{"formula": "VFeC", "sg": "P3m1", "xc": "PW91", "remark": "another spin order may be lower", "magnetic moment [μB per formula unit]": 1.19}
{"formula": "Tl3Np2VS6", "sg": "C2/m", "xc": "r2SCAN", "magnetic moment [μB/formula unit]": 10.00}
{"formula": "InClF2", "sg": "C2221", "xc": "r2SCAN+rVV10", "total spin moment per formula unit [μB]": 0.00}
{"formula": "CsK2PtO2", "sg": "Pnnm", "xc": "r2SCAN+rVV10", "net magnetic moment [μB/formula unit]": 1.00}
{"formula": "NaBaBi", "sg": "P-62m", "xc": "r2SCAN+rVV10", "magnetic moment per formula unit [μB]": 0.00}
{"formula": "HfTi5N6", "sg": "C2/m", "xc": "r2SCAN", "total spin moment per formula unit [μB]": 0.00}
{"formula": "BiTe2", "sg": "P-3m1", "xc": "r2SCAN+D4", "magnetic moment [μB per formula unit]": 0.00}
{"formula": "NaTbMgZr2B5", "sg": "R-3m", "xc": "r2SCAN+rVV10", "remark": "4f moments left out", "total spin moment per formula unit [μB]": 0.00}
{"formula": "Y6RuO12", "sg": "R-3", "xc": "r2SCAN", "magnetic moment per formula unit [μB]": 2.00}
{"formula": "Li2NbSbO6", "sg": "P-1", "xc": "r2SCAN", "magnetic moment per formula unit [μB]": 0.00}
{"formula": "Dy6ReO12", "sg": "P21/c", "xc": "r2SCAN", "remark": "4f moments left out; the magnetic order is undecided", "magnetic moment [μB per formula unit]": 1.00}
{"formula": "Hf6MnSn2", "sg": "P-62m", "xc": "r2SCAN", "net magnetic moment [μB/formula unit]": 2.69}
{"formula": "PbHf3O8", "sg": "P2", "xc": "r2SCAN", "total spin moment [μB per formula unit]": 0.00}
{"formula": "RbFeF6", "sg": "R-3m", "xc": "MGGAC", "remark": "another spin order may be lower", "magnetic moment [μB/formula unit]": 3.00}
{"formula": "TaRu3H", "sg": "Pm-3m", "xc": "r2SCAN", "total magnetic moment [μB/formula unit]": 0.00}
{"formula": "FeCoPb", "sg": "P63/mmc", "xc": "TPSS", "remark": "another spin order may be lower", "magnetic moment [μB/formula unit]": 3.69}
{"formula": "Eu2SeF2", "sg": "P-3m1", "xc": "PBE", "net magnetic moment [μB per formula unit]": 14.0}
{"formula": "B2 MnRh", "xc": "r2SCAN", "remark": "not the ground state", "net magnetic moment [μB per formula unit]": 0.00}
{"formula": "PbBi2O4", "sg": "Cmc21", "xc": "r2SCAN+rVV10", "magnetic moment [μB per formula unit]": 0.00}
{"formula": "Mn3IrGe", "sg": "P213", "xc": "r2SCAN", "remark": "the magnetic order is undecided", "net moment per formula unit [μB]": 3.5}
{"formula": "lithium iron(III) oxide", "sg": "I41/amd", "xc": "WC", "remark": "other calculations of this phase find no net moment", "net magnetic moment [μB per formula unit]": 2.82}
{"formula": "Fe2NiW", "sg": "P4/mmm", "xc": "WC", "net moment per formula unit [μB]": 1.56}
{"formula": "K3AlH6", "sg": "I4/mmm", "xc": "r2SCAN", "magnetic moment [μB per formula unit]": 0.00}
{"formula": "Ag3Ni3CrO8", "sg": "R-3m", "xc": "r2SCAN", "remark": "another spin order may be lower", "magnetic moment per formula unit [μB]": 5.00}